compound	space group	functional	result
alpha-GeSe	Pnma	HSE06+D3	unit-cell volume (Z = 4) 185.9 Å³
BaAs	Immm	r²SCAN+rVV10	unit-cell volume (8 atoms) 300.9 Å³; volume per atom 37.61 Å³
Ni9SiB2	Pnma	r2SCAN	unit-cell volume (Z = 4) 468.0 Å³; volume per atom 9.750 Å³
lanthanum manganese germanide LaMn2Ge2	I4/mmm	r2SCAN	unit-cell volume 197.6 Å³; number of atoms in the cell 10